Calculations on monoclinic Au₄Mn [No. 12] with DFT-r2SCAN yield a sizes of spin moments (with spin-orbit coupling, Mn) of 4.29 μB and a net spin moment (with spin-orbit coupling) of 4.43 μB per formula unit. Calculations on Au₃Ni/amorphous alumina with r2SCAN with HSE06 band edges (remark: a learned potential made the glass; doubtful) yield a hole barrier of 3.403 eV. With r2SCAN with HSE06 band edges, we obtain for the point defect Va_K in monoclinic AuI₄KO₁₂ [No. 5] (equilibrated with the crystal's decomposition phases) (remark: further charges may be stable) a formation energy with Fermi level at valence band top (charge +1) of 1.86 eV, a formation energy with Fermi level at valence band top (charge 0) of 1.36 eV and a formation energy with Fermi level at valence band top (charge -1) of 2.60 eV. With DFT-r2SCAN, we obtain for orthorhombic Si₅Y₆ [No. 72] an interband ε2 (3 eV) of 12 and an interband ε2 (5 eV) of 8.4.